Simulation summary

We ran r²SCAN on HfNbSi (space group P4/nmm) and found that its net moment is 0.00 μB/atom.
We ran r²SCAN on Ta10Mg21N30 (space group P-1) and found that its net moment is 0.00 μB/atom.
We ran r²SCAN on TiMoB (space group Cmcm) and found that its net moment is 0.00 μB/atom.
When NiFeHf2 (space group P4/mmm) is calculated with r²SCAN, the net moment is 0.24 μB/atom.
We ran r²SCAN on MnSi3C2N2 (space group P-4m2) and found that its net moment is 0.00 μB/atom.
When Cs2NaAg3F12 (space group R-3) is calculated with r²SCAN, the net moment is 0.00 μB/atom.
When Cr2CaSr4O6S2 (space group P-4m2) is calculated with r²SCAN, the net moment is 0.00 μB/atom.
We ran r²SCAN on NiSeS (space group P213) and found that its net moment is 0.00 μB/atom.
We ran r²SCAN+D4 on Bi3Se4 (space group R-3m) and found that its net moment is 0.00 μB/atom.
When Fe4Ba2CP3 (space group Amm2) is calculated with r²SCAN, the net moment is 0.00 μB/atom.
We ran r²SCAN on NaCu3F6 (space group Cmmm) and found that its net moment is 0.20 μB/atom.
We ran r²SCAN on ReTi2O6 (space group P21/c) and found that its net moment is 0.00 μB/atom.